First-principles data

Crystal & Space group & Method & Unit cell volume (Z = 4) [Å³] \\
\hline
MgIr2Se6 & Cmmm & PBEsol & 771.2 \\